First-principles data

Calculations on YDS [P2₁/m] with HSE06 hybrid DFT yield a magnetic moment of 0.00 μB/formula unit.

Calculations on Nb₃₆PtSi₂₃ [Pmm2] with r2SCAN meta-GGA yield a net moment per formula unit of 0.00 μB.

With r2SCAN meta-GGA, we obtain for Sr4NiOsO8 [Cmmm] (remark: the magnetic order is undecided) a magnetic moment of 4.00 μB per formula unit.

Calculations on CuFeCl₄ [P4̄2c] with r²SCAN+U yield a net magnetisation per formula unit of 0.00 μ_B.

Calculations on calcium tantalum oxynitride [Pna2₁] with HSE06 hybrid DFT yield a magnetic moment of 0.00 μB per formula unit.

Calculations on Ti₂Si₃C₃Sn₂ [R3m] with TPSS (remark: another spin order may be lower) yield a total spin moment of 0.73 μB per formula unit.

Calculations on CoNi₃Cu₂ [P3̄m1] with optB88-vdW yield a magnetic moment of 3.05 μB/formula unit.

With DFT (PBE), we obtain for TiCoGe [P31m] a total spin moment per formula unit of 0.3 μB.

Calculations on spinel cobalt(II) chromite [Fd3̄m] with rev-vdW-DF2 yield a net magnetic moment of 0.00 μB per formula unit.

Calculations on MnPd₂ [C2/m] with AM05 yield a net magnetic moment of 0.00 μB/formula unit.

With r²SCAN+rVV10, we obtain for Cs₂RuBr₅Cl [I4mm] a total magnetic moment per formula unit of 0.00 μB.

Calculations on CsCrTe₂ [R3m] with r2SCAN meta-GGA (remark: other calculations of this phase find no net moment) yield a magnetic moment per formula unit of 3.0 μB.

Calculations on K₂BaP₆ [P6/mcc] with DFT (PBEsol) yield a magnetic moment of 0.00 μB/formula unit.

With r2SCAN meta-GGA, we obtain for CaSm₂SnC [P4/mmm] (remark: 4f moments left out) a total magnetic moment of 0.00 μB/formula unit.

Calculations on Fe₅GeB₂ [I4/mcm] with r2SCAN meta-GGA yield a total magnetic moment of 11.66 μB per formula unit.

Calculations on RbNiO₃ [P6₃/mmc] with r²SCAN+U yield a magnetic moment of 1.0 μB/formula unit.

Calculations on LiIr₃ [Imm2] with r2SCAN meta-GGA yield a magnetic moment per formula unit of 0.00 μB.

Calculations on CdZn [R3̄m] with DFT (PBEsol) yield a total spin moment of 0.00 μB/formula unit.

Calculations on CaPtP [P6₃/mmc] with r2SCAN meta-GGA yield a total magnetic moment of 0.00 μB/formula unit.

With DFT (PBEsol), we obtain for CoNi₃In₄ [Im3̄m] (remark: another spin order may be lower) a magnetic moment of 1.11 μB per formula unit.

Calculations on Mn2F5 [C2/c] with r²SCAN+rVV10 yield a total magnetization of 0.00 μB per formula unit.

With r2SCAN meta-GGA, we obtain for Zr₆₃Zn [Im3̄m] (remark: the magnetic order is undecided) a net magnetic moment of 1.12 μB/formula unit.

With HSEsol, we obtain for Ca₂Co₃Ag [R3̄m] (remark: another spin order may be lower) a total spin moment of 4.56 μB per formula unit.

Calculations on Ca₂TaSbO₇ [Imma] with r2SCAN meta-GGA yield a net magnetisation per formula unit of 0.00 μ_B.

With r2SCAN meta-GGA, we obtain for Mo2ReSi6 [Immm] a total magnetization of 0.00 μB per formula unit.

Calculations on WC-type tantalum monocarbide with r2SCAN meta-GGA yield a total spin moment per formula unit of 0.7 μB.

Calculations on Rb₃Cd₂F₇ [I4/mmm] with r2SCAN meta-GGA yield a total magnetization of 0.00 μB per formula unit.

Calculations on Fe₃Co₇ [P4/mmm] with r2SCAN meta-GGA yield a net magnetic moment of 21.84 μB/formula unit.

With r²SCAN+U, we obtain for KCoMnF6 [I-4m2] a magnetic moment of 0.00 μB/formula unit.

With r2SCAN meta-GGA, we obtain for spinel disodium tungstate a total magnetic moment per formula unit of 0.00 μB.

Calculations on K2RuF6 [P-3m1] with PBEsol+SOC (remark: other calculations of this phase find no net moment) yield a total magnetic moment of 1.98 μB per formula unit.

Calculations on cuprous telluride [P2₁/c] with r2SCAN meta-GGA yield a total magnetic moment per formula unit of 0.00 μB.